Simulation summary

HfCoNiGa (F-43m) by GGA-PBEsol -> unit-cell volume (16 atoms) 213.3 Å³, volume per atom 13.33 Å³
MgSc3Rh3Zn2 (Amm2) by r2SCAN meta-GGA -> unit-cell volume (18 atoms) 309.8 Å³
BaRh2Pb2 (I4/mmm) by r2SCAN meta-GGA -> unit-cell volume (10 atoms) 256.9 Å³
Ru2Re3O12 (Cmm2) by r2SCAN meta-GGA -> unit-cell volume (Z = 2) 368.6 Å³
Ag3I2ClBr6 (C2/m) by SOGGA -> unit-cell volume 682.2 Å³, number of atoms in the cell 24, volume per atom 28.43 Å³
ordered Sr0.5Ca0.5Al0.5Ga0.5 (F-43m) by OFR2 -> unit-cell volume (16 atoms) 426.8 Å³
Bi3Ge (Cm) by PET-OMat-S (machine-learned potential) -> unit-cell volume 259.4 Å³, number of formula units Z 2
Mg5S4Te (I-4m2) by DFT-LDA -> unit-cell volume 473.6 Å³, number of formula units Z 2
SrCe4Rh5 (Cmcm) by GGA-PBE -> unit-cell volume (40 atoms) 920.4 Å³
MgZn3AlAsS4 (P1) by r2SCAN meta-GGA -> unit-cell volume 208.5 Å³, number of formula units Z 1, volume per atom 20.85 Å³
Li5BiO5 (C2/m) by r2SCAN meta-GGA -> unit-cell volume 231.2 Å³, number of formula units Z 2
Pb2VReO6 (C2/m) by PBE+U -> unit-cell volume (20 atoms) 262.4 Å³, volume per atom 13.12 Å³
HfZr5MnZn5 (Imm2) by GGA-PBEsol -> unit-cell volume 417.4 Å³, number of atoms in the cell 24
MnBr2 (manganous bromide) (Ibam) by r²SCAN+U+rVV10 -> unit-cell volume 370.9 Å³, number of atoms in the cell 12, volume per atom 30.91 Å³
carlinite (dithallium sulfide) by revPBE+D3 -> unit-cell volume (hexagonal axes) 2360 Å³, number of formula units Z 27, volume per atom 29.13 Å³
TaMo2AlB8 (P6/mmm) by GGA-PBEsol -> unit-cell volume 104.9 Å³, number of atoms in the cell 12
Ba4CdO5 (I4/m) by MACE-MPA-0 (machine-learned potential) -> unit-cell volume 403.8 Å³, number of atoms in the cell 20
La2ZnIn3 (Cm) by SevenNet-0 (machine-learned potential) -> unit-cell volume 328.1 Å³, number of atoms in the cell 12, volume per atom 27.34 Å³
H6S2IBr (R3m) by PBEsol+D3(BJ) (remark: doubtful: it relaxed to a cell whose proportions differ from the given one's by over 8%) -> unit-cell volume (hexagonal axes, Z = 3) 450.5 Å³
Mn2Fe3 (Fmmm) by GGA-PBEsol -> unit-cell volume 213.7 Å³, number of atoms in the cell 20
Pb5S3Te2 (R-3m) by MACE-MPA-0 (machine-learned potential) -> unit-cell volume (hexagonal axes) 911.0 Å³, number of atoms in the cell 30
MgSnO3 (magnesium metastannate) (R32) by rigid-ion Morse (force field) -> unit-cell volume (hexagonal axes) 340.7 Å³, number of atoms in the cell 30, volume per atom 11.36 Å³
ordered In0.5Ga0.5P (P3m1) by GGA-PBE -> unit-cell volume (8 atoms) 190.2 Å³
Ni5Si (C2/m) by HSE06 hybrid DFT (remark: doubtful) -> unit-cell volume 130.9 Å³, number of formula units Z 2
Li8Cd4SnPd3 (Pm-3m) by GGA-PBEsol -> unit-cell volume (Z = 1) 247.5 Å³
Zr2TiGe2 (P4/mbm) by r2SCAN meta-GGA -> unit-cell volume (10 atoms) 184.6 Å³, volume per atom 18.46 Å³
BaAs3 (P21/c) by SevenNet-0 (machine-learned potential) -> unit-cell volume (Z = 4) 454.7 Å³
SrZn5Bi4 (P-3m1) by GGA-PBEsol -> unit-cell volume (10 atoms) 260.6 Å³, volume per atom 26.06 Å³
Sc6Fe2In (Immm) by r2SCAN meta-GGA -> unit-cell volume (Z = 4) 756.7 Å³, volume per atom 21.02 Å³
KNaWS4 (P2_1/m) by r²SCAN+rVV10 -> unit-cell volume (14 atoms) 368.3 Å³
Ge11Sn (P3m1) by GGA-PBEsol -> unit-cell volume (12 atoms) 285.4 Å³
Co3C2 (Pnma) by r2SCAN meta-GGA -> unit-cell volume 163.2 Å³, number of atoms in the cell 20